## CaAg2Ga (R-3m, #166)
PET-OMAD-S (machine-learned potential) results
lowest optical phonon at the zone centre (negative if imaginary): 35.46 cm⁻¹